MgRh4Zn2Si (P4/mmm, No. 123) | DFT (r2SCAN) | Vzz(Mg): -0.07 ×10²¹ V/m² | EFG asymmetry parameter η at the Mg site: 0.00 | Mg quadrupolar coupling constant CQ (absolute value): 0.339 MHz | highest ν_NQR(Mg): 0.102 MHz | Vzz(Rh): -2.09 ×10²¹ V/m² | EFG asymmetry parameter η at the Rh site: 0.59
CsIO4 (Pnma, No. 62) | DFT (r2SCAN) | Vzz(Cs): -3.10 ×10²¹ V/m² | EFG asymmetry parameter η at the Cs site: 0.67 | Cs quadrupolar coupling constant CQ (absolute value): 0.257 MHz | highest ν_NQR(Cs): 0.053 MHz | Vzz(I): -0.25 ×10²¹ V/m² | EFG asymmetry parameter η at the I site: 0.53
SrBSe3 (P2_1/c, No. 14) | r²SCAN+rVV10 | Vzz(Sr): 3.82 ×10²¹ V/m² | EFG asymmetry parameter η at the Sr site: 0.42 | Sr quadrupolar coupling constant CQ (absolute value): 28.2 MHz | highest ν_NQR(Sr): 4.62 MHz | Vzz(B): 2.22 ×10²¹ V/m² | EFG asymmetry parameter η at the B site: 0.44
CaRhBN (P4/nmm) | DFT (r2SCAN) | Vzz(Ca): -0.62 ×10²¹ V/m² | EFG asymmetry parameter η at the Ca site: 0.00 | Ca quadrupolar coupling constant CQ (absolute value): 0.614 MHz | highest ν_NQR(Ca): 0.132 MHz | Vzz(Rh): 1.55 ×10²¹ V/m² | EFG asymmetry parameter η at the Rh site: 0.00
B6C (R-3m, No. 166) | DFT (r2SCAN) | Vzz(C): 10.4 ×10²¹ V/m² | EFG asymmetry parameter η at the C site: 0.00
Li2VOF4 (Cc, No. 9) | r²SCAN+U | Vzz(V): 3.35 ×10²¹ V/m² | EFG asymmetry parameter η at the V site: 0.39 | V quadrupolar coupling constant CQ (absolute value): 4.21 MHz | highest ν_NQR(V): 0.889 MHz | Vzz(O): -1.32 ×10²¹ V/m² | EFG asymmetry parameter η at the O site: 0.98
La3Mg3PdIn2 (P-62m, No. 189) | DFT (r2SCAN) | Vzz(In): -9.54 ×10²¹ V/m² | EFG asymmetry parameter η at the In site: 0.00 | In quadrupolar coupling constant CQ (absolute value): 178 MHz | highest ν_NQR(In): 29.7 MHz
InSb2Se (P2_1/m, No. 11) | r²SCAN+rVV10 | Vzz(In): 8.98 ×10²¹ V/m² | EFG asymmetry parameter η at the In site: 0.33 | In quadrupolar coupling constant CQ (absolute value): 168 MHz | highest ν_NQR(In): 27.7 MHz | Vzz(Se): -6.54 ×10²¹ V/m² | EFG asymmetry parameter η at the Se site: 0.13